Calculated properties

With r²SCAN+U, we obtain for Ca3Ni2V3O12 [I-42d] a spacing between the uppermost valence band and the next one of like spin of 0.00 eV and an energy offset to the valence-band maximum of the other spin channel of 2.04 eV.
Calculations on actinium gallium chromium oxide (Ac3Ga2CrO9) [P-3m1] with r²SCAN+U yield a spacing between the uppermost valence band and the next one of like spin of 0.03 eV.
With r2SCAN meta-GGA, we obtain for calcium cobalt nitride (CaCoN) [P4_2/mmc] a spacing between the uppermost valence band and the next one of like spin of 0.15 eV.
Calculations on Cu2Ge3O8 [C2/m] with r2SCAN meta-GGA yield a spacing between the uppermost valence band and the next one of like spin of 0.33 eV.
Calculations on actinium nickel iridium oxide (AcNiIrO6) [P312] with r²SCAN+U yield a spacing between the uppermost valence band and the next one of like spin of 0.03 eV.
Calculations on 3R-NbS2 with r²SCAN+rVV10 yield a spacing between the uppermost valence band and the next one of like spin of 0.13 eV.
Calculations on MnSrSeO6 [P312] with r²SCAN+U yield a spacing between the uppermost valence band and the next one of like spin of 0.10 eV.
Calculations on cesium gadolinium magnesium telluride (CsGdMgTe3) [Cmcm] with r²SCAN+rVV10 yield a spacing between the uppermost valence band and the next one of like spin of 0.01 eV.
Calculations on Ti6CBr12 [P-1] with r²SCAN+U+rVV10 yield a spacing between the uppermost valence band and the next one of like spin of 0.38 eV.
With r²SCAN+U, we obtain for clinopyroxene FeCaGe2O6 a spacing between the uppermost valence band and the next one of like spin of 0.03 eV.
With r2SCAN meta-GGA, we obtain for rubidium rhodium fluoride (RbRhF6) [R-3] a spacing between the uppermost valence band and the next one of like spin of 0.53 eV.
Calculations on CsLiNpTe3 [Cmcm] with r²SCAN+rVV10 yield a spacing between the uppermost valence band and the next one of like spin of 0.00 eV.
With r²SCAN+rVV10, we obtain for strontium cerium neptunium phosphide (Sr2CeNpP4) [P2/m] a spacing between the uppermost valence band and the next one of like spin of 0.01 eV.
Calculations on YUSi2O8 [I-4m2] with r²SCAN+U yield a spacing between the uppermost valence band and the next one of like spin of 0.71 eV.
Calculations on KNaAmNbO5 [P4/nmm] with r2SCAN meta-GGA yield a spacing between the uppermost valence band and the next one of like spin of 0.00 eV.
With r2SCAN meta-GGA, we obtain for yttrium americium tantalum oxide (YAm2TaO6) [P2_1/c] a spacing between the uppermost valence band and the next one of like spin of 0.00 eV.